Calculated properties

Cr1 Pd2 in Cmcm by SOGGA (remark: not the ground state) -> magnetic moment 1.1 Bohr magnetons per atom
Ge1 O5 Sb2 in Cmc2<sub>1</sub> by GW (G0W0 from r2SCAN) -> calculated energy gap 4.1 eV